Formula; Space group; System; Theory; E_sol(Al_N) [eV]; ΔH_sol(Al on N site) at saturation [eV]; Volume change per Al atom substituting for N [Å3]
TaN; P-62m; dilute Al solute; r²SCAN; 6.87; 7.80; 14.3